DFT results

Crystal; Space group; Case; Method; Lattice specific heat at 298 K in the harmonic approximation (r2SCAN) [J/(mol K)]; experimental value
rhombohedral SbPI6; No. 146; -; r2SCAN+rVV10, harmonic, at constant volume; 194.4; -
cubic K2SiF6; -; -; r2SCAN+rVV10, harmonic, at constant volume; 177.3; -
rhombohedral Lu2SF4; No. 166; -; r2SCAN+rVV10, harmonic, at constant volume; 150.5; -
tetragonal LiTlO2; No. 141; -; r2SCAN, harmonic, at constant volume; 87.2; -
orthorhombic NaAuSe; No. 62; element: Na; r2SCAN+rVV10, harmonic, at constant volume; 72.3; -
Ti4Ga3; P6/mmm; -; r2SCAN, harmonic, at constant volume; 160.3; -
orthorhombic TaPdAu; No. 62; element: Au; r2SCAN, harmonic, at constant volume; 72.3; -
tetragonal CsIBr; No. 139; -; r2SCAN, harmonic, at constant volume; 74.1; -
hexagonal YTiB4; No. 191; -; r2SCAN, harmonic, at constant volume; 96.6; -
CsIO4; I41/a; -; r2SCAN, harmonic, at constant volume; 118.8; -
monoclinic Na7Lu8CuS16; No. 8; element: Cu; r2SCAN, harmonic, at constant volume; 742; -
hexagonal KZnAs; No. 187; element: K; r2SCAN, harmonic, at constant volume; 71.7; -
orthorhombic LiLuO2; No. 62; element: Li; r2SCAN, harmonic, at constant volume; 77.6; -
beta-B2O3; -; -; r2SCAN, harmonic, at constant volume; 55.5; B2O3 (phase not stated): heat capacity 62.8 J/(mol K) (298 K, crystalline)
half-Heusler HfIrSb; -; -; r2SCAN, harmonic, at constant volume; 71.7; -
hexagonal CsCdP; No. 194; -; r2SCAN, harmonic, at constant volume; 71.7; -